{"formula": "HgF₂(111)/Si(111)", "xc": "r²SCAN+rVV10 with HSE06 band edges", "valence band offset Ev(HgF₂) − Ev(Si) [eV]": -1.54, "conduction band offset Ec(HgF₂) − Ec(Si) [eV]": -0.175}
{"formula": "KMgF₃(100)/hexagonal ZnS(101̄0) [4H polytype]", "xc": "r²SCAN+rVV10 with HSE06 band edges", "valence band offset Ev(KMgF₃) − Ev(ZnS) [eV]": -3.69, "conduction band offset Ec(KMgF₃) − Ec(ZnS) [eV]": 2.67}
{"formula": "I-42d ZnSnAs2(100) on P-4m2 AlInAs2(001) [zincblende (100)], fit 3", "xc": "HSE06", "remark": "not checked against measurements", "valence band offset Ev(ZnSnAs₂) − Ev(AlInAs₂) [eV]": 0.33, "conduction band offset Ec(ZnSnAs₂) − Ec(AlInAs₂) [eV]": -0.42}
{"formula": "Pnma BaCu2Se2(101) on I4/mmm La2O2Te(101)", "xc": "r²SCAN+rVV10 with HSE06 band edges", "valence band offset Ev(BaCu₂Se₂) − Ev(La₂O₂Te) [eV]": 0.106, "conduction band offset Ec(BaCu₂Se₂) − Ec(La₂O₂Te) [eV]": -0.822}
{"formula": "Immm Sr2PdO3(101) on P-421m BaTe3(100)", "xc": "r²SCAN+rVV10 with HSE06 band edges", "valence band offset Ev(Sr₂PdO₃) − Ev(BaTe₃) [eV]": 0.25, "conduction band offset Ec(Sr₂PdO₃) − Ec(BaTe₃) [eV]": 0.90}
{"formula": "RbLuSe₂(0001)/AlAs(111)A", "xc": "r²SCAN+rVV10 with HSE06 band edges", "valence band offset Ev(RbLuSe₂) − Ev(AlAs) [eV]": 1.47, "conduction band offset Ec(RbLuSe₂) − Ec(AlAs) [eV]": 2.14}
{"formula": "PbSe(110)/RbHoSe₂(101̄4)", "xc": "r²SCAN+rVV10 with HSE06 band edges", "remark": "4f levels left out", "valence band offset Ev(PbSe) − Ev(RbHoSe₂) [eV]": 0.658, "conduction band offset Ec(PbSe) − Ec(RbHoSe₂) [eV]": -1.60}
{"formula": "Sr₂Si(001)/InGaP₂(001) [zincblende (100)]", "xc": "r²SCAN+rVV10 with HSE06 band edges", "valence band offset Ev(Sr₂Si) − Ev(InGaP₂) [eV]": 0.37, "conduction band offset Ec(Sr₂Si) − Ec(InGaP₂) [eV]": -0.62}
{"formula": "LiBr(100)/SrTiO₃(100)", "xc": "r²SCAN+rVV10 with HSE06 band edges", "valence band offset Ev(LiBr) − Ev(SrTiO₃) [eV]": 0.698, "conduction band offset Ec(LiBr) − Ec(SrTiO₃) [eV]": 3.50}
{"formula": "zinc-blende BN(110)/LiF(100)", "xc": "r²SCAN+rVV10 with HSE06 band edges", "valence band offset Ev(BN) − Ev(LiF) [eV]": 2.64, "conduction band offset Ec(BN) − Ec(LiF) [eV]": -3.41}
{"formula": "CaZn₂P₂(0001)/CaF₂(111)", "xc": "r²SCAN+rVV10 with HSE06 band edges", "valence band offset Ev(CaZn₂P₂) − Ev(CaF₂) [eV]": 6.12, "conduction band offset Ec(CaZn₂P₂) − Ec(CaF₂) [eV]": -1.87}
{"formula": "C2/m MgV2O6(001) on Fd-3m Si(111), fit 3", "xc": "r²SCAN+rVV10 with HSE06 band edges", "valence band offset Ev(MgV₂O₆) − Ev(Si) [eV]": -2.68, "conduction band offset Ec(MgV₂O₆) − Ec(Si) [eV]": 0.188}
{"formula": "t-HfO₂(100)/t-ZrO₂(100), fit 3", "xc": "r²SCAN+rVV10 with HSE06 band edges", "valence band offset Ev(HfO₂) − Ev(ZrO₂) [eV]": 0.172, "conduction band offset Ec(HfO₂) − Ec(ZrO₂) [eV]": 0.784}
{"formula": "I-42d AgAlTe2(101) on I-42d ZnSnSb2(101), fit 2", "xc": "r²SCAN+rVV10", "remark": "this method missed its lab check", "valence band offset Ev(AgAlTe₂) − Ev(ZnSnSb₂) [eV]": -0.53, "conduction band offset Ec(AgAlTe₂) − Ec(ZnSnSb₂) [eV]": 0.99}
{"formula": "AgAlSe₂(101)/AgGaS₂(101)", "xc": "r²SCAN+rVV10 with HSE06 band edges", "remark": "not checked against measurements", "valence band offset Ev(AgAlSe₂) − Ev(AgGaS₂) [eV]": 0.18, "conduction band offset Ec(AgAlSe₂) − Ec(AgGaS₂) [eV]": 0.22}
{"formula": "CaB₂O₄(101)/SrSe(100)", "xc": "r²SCAN+rVV10 with HSE06 band edges", "valence band offset Ev(CaB₂O₄) − Ev(SrSe) [eV]": -3.47, "conduction band offset Ec(CaB₂O₄) − Ec(SrSe) [eV]": 0.81}